Calculated properties

Within r2SCAN with HSE06 band edges, antisite In on the Ag sublattice (InAg) in Ag2InGaO4 (silver indium gallium oxide) [P-3m1, No. 164] (remark: further charges may be stable) is found to have a charge-state transition level (+2/+1) referenced to the VBM of 0.90 eV, a charge-state transition level (+2/+1) under the CBM of 0.85 eV, a charge-state transition level (+1/0) referenced to the VBM of 1.25 eV and a charge-state transition level (+1/0) under the CBM of 0.50 eV.
Within DD-RSH-CAM, O replacing F (OF) in RhF3 (rhodium fluoride) [R-3c, No. 167] is found to have a charge-state transition level (0/-1) referenced to the VBM of 4.12 eV and a charge-state transition level (0/-1) under the CBM of 0.89 eV.
Ni replacing Hf (NiHf) in OI-HfO2 was studied in r2SCAN with HSE06 band edges (remark: further charges may be stable), where its charge-state transition level (0/-1) referenced to the VBM equals 1.35 eV, its charge-state transition level (0/-1) under the CBM equals 4.62 eV, its charge-state transition level (-1/-2) referenced to the VBM equals 1.84 eV and its charge-state transition level (-1/-2) under the CBM equals 4.13 eV.
Within DD-RSH-CAM, the Pd interstitial (Pd(i)) in beta-Si3N4 is found to have a charge-state transition level (-1/-2) referenced to the VBM of 6.07 eV and a charge-state transition level (-1/-2) under the CBM of 0.85 eV.
The H interstitial (H(i)) in grossular (Ca3Al2Si3O12) was studied in r2SCAN with HSE06 band edges, where its charge-state transition level (+1/-1) referenced to the VBM equals 4.66 eV and its charge-state transition level (+1/-1) under the CBM equals 2.41 eV.
Within r2SCAN+rVV10 with HSE06 band edges, Pb on Tl's site in Tl3VSe4 [I-43m] is found to have a charge-state transition level (+1/0) referenced to the VBM of 1.48 eV and a charge-state transition level (+1/0) under the CBM of 0.82 eV.
A missing Ir atom (VIr) in IrSbTe [P2_13, No. 198] was studied in HSE06, where its charge-state transition level (0/-1) referenced to the VBM equals 0.67 eV, its charge-state transition level (0/-1) under the CBM equals 0.59 eV, its charge-state transition level (-1/-2) referenced to the VBM equals 0.70 eV, its charge-state transition level (-1/-2) under the CBM equals 0.56 eV, its charge-state transition level (-2/-3) referenced to the VBM equals 0.92 eV and its charge-state transition level (-2/-3) under the CBM equals 0.34 eV.
F replacing O (FO) in Zn2SiO4 phase III (crystallographic site 8d, x/a = 0.16, y/b = 0.55, z/c = 0.8) was studied in HSE06, where its charge-state transition level (+1/0) referenced to the VBM equals 4.58 eV, its charge-state transition level (+1/0) under the CBM equals 0.12 eV, its charge-state transition level (0/-1) referenced to the VBM equals 4.64 eV and its charge-state transition level (0/-1) under the CBM equals 0.07 eV.
Within r2SCAN with HSE06 band edges, a missing As atom (VAs) in Zn2Si2AsP3 [C2, No. 5] is found to have a charge-state transition level (+1/0) referenced to the VBM of 0.72 eV, a charge-state transition level (+1/0) under the CBM of 1.18 eV, a charge-state transition level (0/-1) referenced to the VBM of 1.27 eV and a charge-state transition level (0/-1) under the CBM of 0.63 eV.
A missing Ag atom (VAg) in AgInS2 (silver indium sulfide) [R-3m, No. 166] was studied in HSE06, where its charge-state transition level (0/-1) referenced to the VBM equals 0.02 eV and its charge-state transition level (0/-1) under the CBM equals 0.89 eV.
Within r2SCAN+rVV10 with HSE06 band edges, In replacing Sn (InSn) in CaSn2F6 (calcium tin fluoride) [P-1, No. 2] (site multiplicity 2, Wyckoff letter i, coordinates 0.49, 0.24, 0.13) is found to have a charge-state transition level (+1/0) referenced to the VBM of 1.54 eV, a charge-state transition level (+1/0) under the CBM of 2.75 eV, a charge-state transition level (0/-1) referenced to the VBM of 1.77 eV and a charge-state transition level (0/-1) under the CBM of 2.53 eV.
Dy replacing Zr (DyZr) in Zr3O3N2 [Cmcm, No. 63] (4c site (0, 0.19, 0.25)) was studied in HSE06 (remark: further charges may be stable; 4f levels left out), where its charge-state transition level (0/-1) referenced to the VBM equals 0.41 eV and its charge-state transition level (0/-1) under the CBM equals 3.67 eV.